First-principles data

NaSmTe2 (R-3m) by PBEsol -> density of states within about 0.4 eV of the Fermi energy 2.063 states/eV per atom, near-E_F spin polarization 87.93 %, largest single-site spin moment (m_max) 5.284 μB
SnSbTe3 (P21/m), P on the Sb site, 1/8 substitution by LDA -> density of states within about 0.4 eV of the Fermi energy 0.419 states/eV per atom